Calculated properties

compound  symmetry  system  functional  remark  result
Cu3 Li3 Mn1 O8  R-3m, rhombohedral  -  r2SCAN+U  -  Bader volume averaged over Li sites 3.0 Å3; Bader volume averaged over Cu sites 7.7 Å3; Bader volume averaged over Mn sites 6.4 Å3; Bader volume averaged over O sites 12.4 Å3
Ge1 Ir1 Ta1  F-43m, cubic  temperature: 300  DFT-r2SCAN  -  largest eigenvalue of κ_lat (r2SCAN, phonon BTE, T = 300 K) 34.78 W m⁻¹ K⁻¹; isotropic average of the lattice thermal conductivity tensor at room temperature without isotopic disorder (phonon Boltzmann equation, r2SCAN meta-GGA) 36.25 W m⁻¹ K⁻¹; 4-phonon to total scattering rate ratio for heat-carrying modes (phonon BTE, r2SCAN, 300 K) 4.3 %; MFP below which phonons contribute 50% of κ_lat at room temperature (r²SCAN, BTE) 81.6 nm; lattice thermal conductivity along the a axis at room temperature from the Boltzmann transport equation with r2SCAN 34.78 W m⁻¹ K⁻¹; lattice thermal cond. κ_latt ∥ b (T = 300 K, r2SCAN, Boltzmann eq.) 34.78 W m⁻¹ K⁻¹
CaIn2Ge  P4/mmm  -  DFT-r2SCAN  -  mean Bader charge on calcium atoms 1.31 e; mean Bader charge on indium atoms -0.21 e; mean Bader charge on germanium atoms -0.89 e
HfRhPdSn  F-43m  -  DFT-r2SCAN  -  ΔHf -0.74 eV per atom
C2 Ge2 Si3 Zr1  P-4m2, tetragonal  -  PET-MAD-S 1.6 (machine-learned potential)  without LO-TO splitting  top zone-centre optical mode 846 cm^-1
Ho2UN4  Pbam  -  DFT-r2SCAN  -  ΔHf -1.88 eV per atom
Al1 O8 Si3 Tl1  P-1, triclinic  -  DFT-r2SCAN  -  energy above the convex hull 0.0 meV per atom; atomisation energy per atom 6.13 eV per atom; ρ 3.94 g cm⁻³; formation enthalpy with spin-orbit coupling -2.853 eV per atom
Pd1 Pt1 Zr4  Cmmm, orthorhombic  -  DFT-r2SCAN  -  mean Bader charge on palladium atoms -1.42 e; mean Bader charge on platinum atoms -1.97 e
cobalt triantimonide skutterudite  -  -  rVV10  -  single-crystal elastic constant C33 167 GPa; single-crystal elastic constant C44 45.7 GPa; single-crystal elastic constant C66 45.7 GPa
F1 Lu1 O3 Se1  P21/m, monoclinic  bromine-for-oxygen substitution (3-fold site), substitution level 1/12  DFT-HSE06  -  computed widest band gap in the vicinity of the Fermi level 2.416 eV; computed HOMO-LUMO gap 2.416 eV; net μ_spin per cell 1 μB
alpha-alumina  -  calcium-for-aluminum substitution  DFT-r2SCAN  -  transition level ε(+2/+1) measured from the VBM -0.27 eV; transition level ε(+1/0) measured from the VBM 0.08 eV; transition level ε(0/−1) measured from the VBM 0.43 eV
N3 Nb1 Ti1 W1  P-6, hexagonal  -  DFT-HSE06  -  DOS near EF (about ±0.2 eV) 0.038 states/eV per atom